Simulation summary

zirconium(IV) nitride (Zr$_{3}$N$_{4}$) (I$\bar{4}$3d) / PET-MAD-S 1.6 (machine-learned potential) / conventional cell volume: 442.5 Å³ / number of atoms in the cell: 28
VWMo14 (Cmmm) / DFT-r2SCAN / conventional cell volume: 496.0 Å³ / number of formula units Z: 2
Li2AgP (P63/mmc) / r²SCAN+rVV10 / conventional cell volume (Z = 2): 122.9 Å³
AuInSb (P4/nmm) / OFR2 / conventional cell volume: 147.2 Å³ / number of atoms in the cell: 6
disilicon carbide (Si$_{2}$C) (I$\bar{4}$m2) / DFT-PBEsol / conventional cell volume: 154.2 Å³ / number of atoms in the cell: 12
Hf$_{2}$SnGeO$_{8}$ (Immm) / DFT-r2SCAN / conventional cell volume: 279.3 Å³ / number of atoms in the cell: 24 / volume per atom: 11.64 Å³
PbZn$_{2}$SeTe$_{2}$ (P3m1) / DFT-PBEsol / conventional cell volume (Z = 1): 182.5 Å³
CrTcF$_{6}$ (R$\bar{3}$) / r²SCAN+U / conventional cell volume (hexagonal axes, 24 atoms): 296.9 Å³ / volume per atom: 12.37 Å³
ScCuSn (P63mc) / DFT-r2SCAN / conventional cell volume (Z = 2): 114.5 Å³ / volume per atom: 19.08 Å³
LiSc$_{2}$NbO$_{6}$ (R3) / MACE-MPA-0 (machine-learned potential) / conventional cell volume (hexagonal axes, Z = 3): 360.3 Å³ / volume per atom: 12.01 Å³
Mg$_{4}$Ag$_{5}$Zn (P4/mmm) / DFT-r2SCAN / conventional cell volume: 174.8 Å³ / number of formula units Z: 1
Fr$_{2}$Li$_{3}$I$_{4}$Br (C2/m) / PET-MAD-S 1.6+D3(BJ) (machine-learned potential) / conventional cell volume (20 atoms): 740.7 Å³
Mg2SSe (Pmn21) / DFT-PBE / conventional cell volume: 199.1 Å³ / number of formula units Z: 2
HgPb2Sn2Te5 (Imm2) / DFT-HSE06 / conventional cell volume (Z = 2): 644.1 Å³ / volume per atom: 32.21 Å³
PtCu$_{6}$ (R$\bar{3}$m) / EAM (force field) / conventional cell volume (hexagonal axes, 21 atoms): 254.7 Å³
Hf$_{3}$ZrPd$_{8}$ (Immm) / DFT-r2SCAN / conventional cell volume: 406.0 Å³ / number of atoms in the cell: 24
CdMn$_{3}$SeS$_{3}$ (P3m1) / DFT-r2SCAN / conventional cell volume: 371.4 Å³ / number of atoms in the cell: 16
Pd9Al2Ge (P-3m1) / DFT-PBEsol / conventional cell volume: 171.9 Å³ / number of atoms in the cell: 12
SrAu$_{2}$O$_{4}$ (I4$_{1}$/a) / DFT-PBEsol / conventional cell volume: 393.6 Å³ / number of atoms in the cell: 28
C15 ScAl$_{2}$ (Fd$\bar{3}$m) / DFT-PBEsol / conventional cell volume: 426.9 Å³ / number of atoms in the cell: 24
Mn$_{2}$Pd$_{3}$Si$_{2}$ (Pbam) / DFT-PBE / conventional cell volume (14 atoms): 207.8 Å³ / volume per atom: 14.84 Å³
IrCo3 (Cmc21) / SevenNet-0 (machine-learned potential) / conventional cell volume (Z = 4): 187.4 Å³ / volume per atom: 11.71 Å³
Ta$_{4}$SnC$_{2}$S (P$\bar{6}$m2) / PET-MAD-S 1.6 (machine-learned potential) / conventional cell volume: 117.7 Å³ / number of formula units Z: 1
LaRu$_{3}$Si$_{2}$ (P6/mmm) / optB86b-vdW / conventional cell volume (6 atoms): 99.77 Å³ / volume per atom: 16.63 Å³
Ba$_{2}$LiO$_{2}$F (R$\bar{3}$m) / DFT-r2SCAN / conventional cell volume (hexagonal axes): 386.4 Å³ / number of atoms in the cell: 18
W2AuPd3 (Pmm2) / r²SCAN+SOC / conventional cell volume (6 atoms): 91.21 Å³ / volume per atom: 15.20 Å³
chalcopyrite AlGaN$_{2}$ / DFT-PBEsol / conventional cell volume: 174.6 Å³ / number of formula units Z: 4
SrGaAlTe$_{4}$ (P4/nbm) / mBEEF / conventional cell volume (Z = 2): 484.1 Å³
α-potassium bifluoride / DFT-r2SCAN / conventional cell volume (Z = 4): 210.8 Å³ / volume per atom: 13.18 Å³
trigonal selenium / PET-OMAD-S+D3(BJ) (machine-learned potential) (remark: doubtful: it relaxed to a cell whose proportions differ from the given one's by over 8%) / conventional cell volume (3 atoms): 67.24 Å³ / volume per atom: 22.41 Å³
Nb$_{5}$In (P4/mmm) / DFT-HSE06 / conventional cell volume (6 atoms): 110.6 Å³
Ca2TiCrO6 (P4/mmm) / DFT-PBEsol / conventional cell volume (10 atoms): 108.5 Å³